compound & symmetry & theory & Reuss-averaged bulk modulus BR at room temperature (r2SCAN+vdW) [GPa] \\
\hline
AcTeBr & P4/nmm, No. 129 & r2SCAN+rVV10, Reuss's bound at 300 K & 51.3 \\